Calculated properties

HSE06+D3 gives LiGaBr4 (space group P21/c) a net magnetic moment of 0.00 μB/formula unit.